At the r²SCAN+rVV10 with HSE06 band edges level, Mg vacancy in Mg2Ga2SeS4 (P-3m1) shows an unpaired-spin count for q = +2 of 0.00, an unpaired-spin count for q = 0 of 0.00, an unpaired-spin count for q = -1 of 1 and an unpaired-spin count for q = -2 of 0.00.
At the r²SCAN with HSE06 band edges level, a native O interstitial in Li4 O5 U1 (I4/m) shows an unpaired-spin count for q = +2 of 0.00, an unpaired-spin count for q = +1 of 1, an unpaired-spin count for q = 0 of 0.00 and an unpaired-spin count for q = -2 of 0.00.
According to r²SCAN with HSE06 band edges, a Ba-on-Ni antisite defect in hexagonal perovskite barium nickelate has an unpaired-spin count for q = -1 of 1 and an unpaired-spin count for q = -2 of 0.00.
According to r²SCAN with HSE06 band edges, a Sn-on-S antisite defect in La2 S5 Sn1 (Pbam) (4g site at (0.19, 0.07, 0)) (remark: further charges may be stable) has an unpaired-spin count for q = +4 of 0.00, an unpaired-spin count for q = +3 of 1, an unpaired-spin count for q = +2 of 0.00 and an unpaired-spin count for q = 0 of 0.00.
At the r²SCAN with HSE06 band edges level, a missing O atom in B4 O11 Sc2 Sr2 (P$\bar{1}$) (Wyckoff site 2i, x = 0.04, y = 0.24, z = 0.56) shows an unpaired-spin count for q = +2 of 0.00, an unpaired-spin count for q = 0 of 0.00, an unpaired-spin count for q = -1 of 1 and an unpaired-spin count for q = -2 of 0.00.
At the r²SCAN+rVV10 with HSE06 band edges level, Se on Cl's site in WO2Cl2 (Pmc21) (remark: further charges may be stable) shows an unpaired-spin count for q = +3 of 0.00, an unpaired-spin count for q = +2 of 1, an unpaired-spin count for q = +1 of 0.00, an unpaired-spin count for q = 0 of 1 and an unpaired-spin count for q = -1 of 0.00.
At the r²SCAN with HSE06 band edges level, an Al-on-Si substitution in Ba1 N8 O1 Si6 (Imm2) (Wyckoff 4d, x = 0, y = 0.34, z = 0.46) (remark: further charges may be stable) shows an unpaired-spin count for q = 0 of 1 and an unpaired-spin count for q = -1 of 0.00.
At the r²SCAN with HSE06 band edges level, a native Si interstitial in Ca1 Si1 Sr1 (Pnma) shows an unpaired-spin count for q = +2 of 0.00, an unpaired-spin count for q = +1 of 1, an unpaired-spin count for q = 0 of 0.00 and an unpaired-spin count for q = -1 of 1.